Calculated properties

According to PBEsol, PbSi7C4Ge4 (P3m1) has a unit cell volume of 247.3 Å³ and a number of formula units Z of 1.